1. LaAg₄Zn₂ (space group I4/mmm), point defect v_{La}⁰: r²SCAN change in net spin moment caused by a single vacancy 0.00 Bohr magnetons
2. Gd4Au2O9 (space group Pbcn), neutral O vacancy: r²SCAN change in net spin moment caused by a single vacancy 0.00 Bohr magnetons
3. Nb₂VC₂ (space group C2/m), point defect Va_{C}⁰: r²SCAN change in net spin moment caused by a single vacancy 0.00 Bohr magnetons
4. CsTaMoSe₂S₂ (space group Pmm2), point defect v_{Se}⁰: r2SCAN+rVV10 change in net spin moment caused by a single vacancy 0.00 Bohr magnetons